Calculated properties

ZrMg6O8 (Fm-3m, #225) by r2SCAN meta-GGA -> constant-volume heat capacity at 50 K 16 J/(mol K), constant-volume heat capacity at 100 K 84 J/(mol K), constant-volume heat capacity at 200 K 218 J/(mol K), constant-volume heat capacity at 298 K 285 J/(mol K), constant-volume heat capacity at 600 K 348 J/(mol K), constant-volume heat capacity at 1000 K 364 J/(mol K)
Pd2Sr3O6 (C2/c, #15) by r2SCAN meta-GGA -> constant-volume heat capacity at 50 K 42 J/(mol K), constant-volume heat capacity at 100 K 106 J/(mol K), constant-volume heat capacity at 200 K 186 J/(mol K), constant-volume heat capacity at 298 K 224 J/(mol K), constant-volume heat capacity at 600 K 260 J/(mol K), constant-volume heat capacity at 1000 K 268 J/(mol K)
Al3ScN4 (Cm, #8) by r2SCAN meta-GGA -> constant-volume heat capacity at 50 K 5.6 J/(mol K), constant-volume heat capacity at 100 K 29.6 J/(mol K), constant-volume heat capacity at 200 K 87.2 J/(mol K), constant-volume heat capacity at 298 K 128.0 J/(mol K), constant-volume heat capacity at 600 K 176.0 J/(mol K), constant-volume heat capacity at 1000 K 190.4 J/(mol K)
ScBi3O6 (R-3, #148) by r2SCAN meta-GGA -> constant-volume heat capacity at 50 K 58 J/(mol K), constant-volume heat capacity at 100 K 114 J/(mol K), constant-volume heat capacity at 200 K 182 J/(mol K), constant-volume heat capacity at 298 K 212 J/(mol K), constant-volume heat capacity at 600 K 239 J/(mol K), constant-volume heat capacity at 1000 K 245 J/(mol K)
Ti5GeSb2 (I4/mcm, #140) by r2SCAN meta-GGA -> constant-volume heat capacity at 50 K 40.0 J/(mol K), constant-volume heat capacity at 100 K 110.4 J/(mol K), constant-volume heat capacity at 200 K 168.0 J/(mol K), constant-volume heat capacity at 298 K 184.0 J/(mol K), constant-volume heat capacity at 600 K 195.2 J/(mol K), constant-volume heat capacity at 1000 K 198.4 J/(mol K)
ZnRbBP2O8 (P-1, #2) by r2SCAN meta-GGA -> constant-volume heat capacity at 50 K 47 J/(mol K), constant-volume heat capacity at 100 K 91 J/(mol K), constant-volume heat capacity at 200 K 156 J/(mol K), constant-volume heat capacity at 298 K 202 J/(mol K), constant-volume heat capacity at 600 K 274 J/(mol K), constant-volume heat capacity at 1000 K 303 J/(mol K)
LuOI (P4/nmm, #129) by r2SCAN+rVV10 -> constant-volume heat capacity at 50 K 27.0 J/(mol K), constant-volume heat capacity at 100 K 43.2 J/(mol K), constant-volume heat capacity at 200 K 58.2 J/(mol K), constant-volume heat capacity at 298 K 65.4 J/(mol K), constant-volume heat capacity at 600 K 72.0 J/(mol K), constant-volume heat capacity at 1000 K 73.8 J/(mol K)
Mo9Se11 (P63/m, #176) by r2SCAN meta-GGA -> constant-volume heat capacity at 50 K 140 J/(mol K), constant-volume heat capacity at 100 K 310 J/(mol K), constant-volume heat capacity at 200 K 434 J/(mol K), constant-volume heat capacity at 298 K 468 J/(mol K), constant-volume heat capacity at 600 K 490 J/(mol K), constant-volume heat capacity at 1000 K 496 J/(mol K)